DFT results

indium zirconium iodide (In₂ZrI₆) in R3̄, #148, 2D slab, 3 layers thick
functional: rVV10
cleavage energy: 0.3 J m-2

BiSBr in P2₁/m, #11, 2D slab, 3 layers thick
functional: rVV10
cleavage energy: 0.3 J m-2

GaIn₂TeSe₂ in Cm, #8, 2D slab, 2 layers thick
functional: PET-OMat-S+D3(BJ) (machine-learned potential)
cleavage energy: 0.3 J m-2

AlInS₂Se in Cmc2₁, #36, 2D slab, 2 layers thick
functional: HSE06+D3
cleavage energy: 0.2 J m-2

SbS2 in C2/m, sheet, 4 layers
functional: HSE06+D3
cleavage energy: 0.4 J m-2

Ga2SeS in Pm, sheet, 2 layers
functional: MACE-MPA-0+D3(BJ) (machine-learned potential)
cleavage energy: 0.3 J m-2

SrI2 in R-3m, sheet, 2 layers
functional: rVV10
cleavage energy: 0.2 J m-2

GaSBr in Pmn2₁, #31, 2D slab, layer number N = 1
functional: HSE06+D3
cleavage energy: 0.2 J m-2

RhPCl2 in P3m1, sheet, 3 layers
functional: r2SCAN+rVV10
cleavage energy: 0.4 J m-2

titanium telluride (TiTe₅) in Cmcm, #63, 2D slab, layer number N = 1
functional: rVV10
cleavage energy: 0.3 J m-2

HfSTe in P2/m, #10, 2D slab, layer number N = 1
functional: PET-MAD-S 1.6+D3(BJ) (machine-learned potential)
cleavage energy: 0.4 J m-2

TiS₂I₂ in C2/m, #12, 2D slab, 2 layers thick
functional: PET-OMat-S+D3(BJ) (machine-learned potential)
cleavage energy: 0.3 J m-2

MgGe₂I₆ in C2/m, #12, 2D slab, 2 layers thick
functional: rVV10
cleavage energy: 0.3 J m-2

nickel sulfide (NiS₂) in P2₁/c, #14, 2D slab, 2 layers thick
functional: r2SCAN+rVV10
cleavage energy: 0.5 J m-2

Pt₃VS₄Se₄ in Pm, #6, 2D slab, 2 layers thick
functional: rVV10
cleavage energy: 0.6 J m-2

BiSbSeTe₂ in R3̄m, #166, 2D slab, 2 layers thick
functional: MACE-MPA-0+D3(BJ) (machine-learned potential)
cleavage energy: 0.5 J m-2

AgSCO₃F₃ in R3̄, #148, 2D slab, 2 layers thick
functional: r2SCAN+D3(BJ)
cleavage energy: 0.1 J m-2

TaMoS2Te2 in Pm, sheet, 1 layer
functional: rVV10
cleavage energy: 0.5 J m-2

Mo2S3Se in Pmc21, sheet, 4 layers
functional: r2SCAN+D3(BJ)-ATM
cleavage energy: 0.4 J m-2